Ca$_2$Sc$_2$Sn$_2$O (space group I4/mmm, no. 139); r2SCAN meta-GGA; shear modulus of elasticity: 43.2 GPa; elastic modulus: 106 GPa; negative ratio of transverse to axial strain: 0.23; density ρ: 4.35 g/cc; K: 63.4 GPa; elastic anisotropy (universal index): 0.48
MnRhBe$_2$ (space group Fm$\bar{3}$m, no. 225); r2SCAN meta-GGA; shear modulus of elasticity: 103 GPa; elastic modulus: 259 GPa
GdPdZn (space group P$\bar{6}$2m, no. 189); r2SCAN+rVV10; shear modulus of elasticity: 30 GPa; elastic modulus: 82 GPa
SrPt$_2$P (space group P6$_2$22, no. 180); r2SCAN meta-GGA; shear modulus of elasticity: 30.8 GPa; elastic modulus: 85.4 GPa; negative ratio of transverse to axial strain: 0.38; density ρ: 10.6 g/cc; K: 123 GPa; elastic anisotropy (universal index): 0.02